Computed values

GaAs/GaAs0.375P0.625 on GaAs(001) / HSE06 + SOC / CBM of the second layer relative to the first layer: 0.215 eV / VBM of the first layer relative to the second layer: 0.162 eV / calculated energy gap of the first layer: 1.304 eV / calculated energy gap of the second layer: 1.682 eV
β-Al0.75Ga1.25O3/β-Al1.5Ga0.5O3 heterojunction (substrate: β-Al1.5Ga0.5O3(−201)) / a dielectric-dependent hybrid + SOC / CBM of the second layer relative to the first layer: 0.693 eV / calculated energy gap of the first layer: 6.102 eV / calculated energy gap of the second layer: 7.043 eV
β-Ga2O3/β-Al0.25Ga1.75O3 on β-Al0.25Ga1.75O3(001) / a dielectric-dependent hybrid + SOC / CBM of the second layer relative to the first layer: 0.181 eV / calculated energy gap of the first layer: 5.10 eV / calculated energy gap of the second layer: 5.30 eV
Zn0.5Cd0.5Se/Hg0.25Cd0.625Mg0.125S heterojunction (substrate: Zn0.75Cd0.25Se(001)) / HSE06 + SOC / CBM of the second layer relative to the first layer: -0.434 eV / VBM of the first layer relative to the second layer: 0.514 eV / calculated energy gap of the first layer: 1.73 eV / calculated energy gap of the second layer: 1.81 eV
In0.3125Al0.3125Ga0.375P/GaAs0.75P0.25 on GaAs0.75P0.25(001) / HSE06 + SOC / CBM of the second layer relative to the first layer: 0.025 eV / VBM of the first layer relative to the second layer: -0.544 eV / calculated energy gap of the first layer: 2.155 eV / calculated energy gap of the second layer: 1.636 eV
In0.0625Al0.75Ga0.1875N/Al0.3125Ga0.6875N heterojunction (substrate: GaN(0001)) / HSE06 + SOC / CBM of the second layer relative to the first layer: -0.356 eV / calculated energy gap of the first layer: 4.361 eV / calculated energy gap of the second layer: 3.795 eV
InAs/Al0.875Ga0.125As0.0625Sb0.9375 heterojunction (substrate: GaSb(001)) / HSE06 + SOC / CBM of the second layer relative to the first layer: 1.391 eV / VBM of the first layer relative to the second layer: -0.210 eV / calculated energy gap of the first layer: 0.263 eV / calculated energy gap of the second layer: 1.443 eV
In0.375Ga0.625Sb/In0.5Al0.125Ga0.375Sb heterojunction (substrate: In0.375Ga0.625Sb(110)) / HSE06 + SOC / CBM of the second layer relative to the first layer: 0.167 eV / VBM of the first layer relative to the second layer: 0.017 eV / calculated energy gap of the first layer: 0.260 eV / calculated energy gap of the second layer: 0.444 eV
In0.5625Ga0.4375As0.875P0.125/In0.9375Ga0.0625P heterojunction (substrate: InP(001)) / HSE06 + SOC / CBM of the second layer relative to the first layer: 0.272 eV / VBM of the first layer relative to the second layer: 0.386 eV / calculated energy gap of the first layer: 0.707 eV / calculated energy gap of the second layer: 1.36 eV
Si0.78125Ge0.21875/Si0.90625Ge0.09375 on Si(001) / HSE06 + SOC / CBM of the second layer relative to the first layer: -0.0399 eV / VBM of the first layer relative to the second layer: 0.130 eV / calculated energy gap of the first layer: 0.956 eV / calculated energy gap of the second layer: 1.05 eV
In0.375Ga0.625As/AlAs on In0.125Ga0.875As(001) / HSE06 + SOC / CBM of the second layer relative to the first layer: 0.483 eV / VBM of the first layer relative to the second layer: 0.659 eV / calculated energy gap of the first layer: 0.792 eV / calculated energy gap of the second layer: 1.93 eV
AlSb/In0.5Ga0.5As0.5Sb0.5 on AlSb(110) / HSE06 + SOC / CBM of the second layer relative to the first layer: -1.141 eV / VBM of the first layer relative to the second layer: -0.220 eV / calculated energy gap of the first layer: 1.543 eV / calculated energy gap of the second layer: 0.181 eV
In0.1875Al0.8125P/In0.9375Al0.0625P heterojunction (substrate: GaAs(110)) / HSE06 + SOC / CBM of the second layer relative to the first layer: -0.050 eV / VBM of the first layer relative to the second layer: -0.553 eV / calculated energy gap of the first layer: 2.145 eV / calculated energy gap of the second layer: 1.541 eV
AlP0.75Sb0.25/In0.5Al0.5P heterojunction (substrate: GaAs(001)) / HSE06 + SOC / CBM of the second layer relative to the first layer: 0.248 eV / VBM of the first layer relative to the second layer: 0.447 eV / calculated energy gap of the first layer: 1.504 eV / calculated energy gap of the second layer: 2.199 eV
InAs0.125P0.875/In0.625Ga0.375As heterojunction (substrate: InP(001)) / HSE06 + SOC / CBM of the second layer relative to the first layer: -0.316 eV / VBM of the first layer relative to the second layer: -0.382 eV / calculated energy gap of the first layer: 1.234 eV / calculated energy gap of the second layer: 0.536 eV
In0.125Ga0.875As/In0.1875Al0.125Ga0.6875As heterojunction (substrate: GaAs(001)) / HSE06 + SOC / CBM of the second layer relative to the first layer: 0.0930 eV / VBM of the first layer relative to the second layer: 0.0472 eV / calculated energy gap of the first layer: 1.09 eV / calculated energy gap of the second layer: 1.23 eV
GaAs0.1875Sb0.8125/AlAs on In0.375Al0.625As(110) / HSE06 + SOC / CBM of the second layer relative to the first layer: 0.0615 eV / VBM of the first layer relative to the second layer: 1.29 eV / calculated energy gap of the first layer: 0.509 eV / calculated energy gap of the second layer: 1.86 eV
In0.8125Ga0.1875As/In0.4375Al0.1875Ga0.375As heterojunction (substrate: InP(001)) / HSE06 + SOC / CBM of the second layer relative to the first layer: 0.323 eV / VBM of the first layer relative to the second layer: 0.173 eV / calculated energy gap of the first layer: 0.421 eV / calculated energy gap of the second layer: 0.918 eV
InP/In0.6875Al0.125Ga0.1875P heterojunction (substrate: InP(001)) / HSE06 + SOC / CBM of the second layer relative to the first layer: 0.215 eV / VBM of the first layer relative to the second layer: -0.0494 eV / calculated energy gap of the first layer: 1.38 eV / calculated energy gap of the second layer: 1.55 eV
BiScO3/KNbO3 heterojunction (substrate: KNbO3(001)) / a dielectric-dependent hybrid + SOC (remark: this method failed a lab check: barrier for electrons) / CBM of the second layer relative to the first layer: -1.225 eV
In0.5625Al0.125Ga0.3125P/In0.875Ga0.125As0.0625P0.9375 on InP(001) / HSE06 + SOC / CBM of the second layer relative to the first layer: -0.281 eV / VBM of the first layer relative to the second layer: 0.030 eV / calculated energy gap of the first layer: 1.539 eV / calculated energy gap of the second layer: 1.289 eV
Zn0.3125Cd0.6875Te/MgTe heterojunction (substrate: Zn0.1875Cd0.8125Te(001)) / HSE06 + SOC / CBM of the second layer relative to the first layer: 0.882 eV / VBM of the first layer relative to the second layer: 0.763 eV / calculated energy gap of the first layer: 1.36 eV / calculated energy gap of the second layer: 3.01 eV
Hg0.6875Zn0.3125Te/Hg0.625Mg0.375Te on CdTe(001) / HSE06 + SOC / CBM of the second layer relative to the first layer: 0.307 eV / VBM of the first layer relative to the second layer: 0.284 eV / calculated energy gap of the first layer: 0.176 eV / calculated energy gap of the second layer: 0.767 eV
In0.3125Al0.6875N/Al0.9375Ga0.0625N on GaN(0001) / HSE06 + SOC / CBM of the second layer relative to the first layer: 1.495 eV / calculated energy gap of the first layer: 2.908 eV / calculated energy gap of the second layer: 4.930 eV
In0.1875Ga0.8125As0.5625P0.4375/In0.3125Ga0.6875As0.125P0.875 heterojunction (substrate: GaAs(001)) / HSE06 + SOC / CBM of the second layer relative to the first layer: 0.133 eV / VBM of the first layer relative to the second layer: 0.187 eV / calculated energy gap of the first layer: 1.52 eV / calculated energy gap of the second layer: 1.84 eV
BiScO3/AgNbO3 heterojunction (substrate: AgNbO3(001)) / a dielectric-dependent hybrid + SOC (remark: this method failed a lab check: barrier for electrons) / CBM of the second layer relative to the first layer: -1.42 eV
Hg0.625Zn0.375S0.125Te0.875/Cd0.875Mg0.125Se0.375Te0.625 heterojunction (substrate: CdTe(001)) / HSE06 + SOC / CBM of the second layer relative to the first layer: 0.425 eV / VBM of the first layer relative to the second layer: 0.460 eV / calculated energy gap of the first layer: 0.349 eV / calculated energy gap of the second layer: 1.23 eV
β-Al0.25Ga1.75O3/β-Al0.25In0.25Ga1.5O3 heterojunction (substrate: β-Al0.25In0.25Ga1.5O3(−201)) / a dielectric-dependent hybrid + SOC / CBM of the second layer relative to the first layer: -0.009 eV / calculated energy gap of the first layer: 5.054 eV / calculated energy gap of the second layer: 4.949 eV
GaAs/AlAs0.375P0.625 heterojunction (substrate: GaAs(110)) / HSE06 + SOC / CBM of the second layer relative to the first layer: -0.091 eV / VBM of the first layer relative to the second layer: 0.773 eV / calculated energy gap of the first layer: 1.304 eV / calculated energy gap of the second layer: 1.986 eV
SrHfO3/PbHfO3 heterojunction (substrate: LaInO3(001)) / a dielectric-dependent hybrid + SOC (remark: this method failed a lab check: barrier for electrons) / CBM of the second layer relative to the first layer: -1.862 eV
AlAs0.625P0.375/Al0.25Ga0.75As heterojunction (substrate: GaAs(001)) / HSE06 + SOC / CBM of the second layer relative to the first layer: 0.250 eV / VBM of the first layer relative to the second layer: -0.562 eV / calculated energy gap of the first layer: 1.93 eV / calculated energy gap of the second layer: 1.62 eV
ZnSe/GaAs0.875P0.125 heterojunction (substrate: GaAs0.875P0.125(110)) / HSE06 + SOC (remark: this method failed a lab check: barrier for electrons) / CBM of the second layer relative to the first layer: 0.012 eV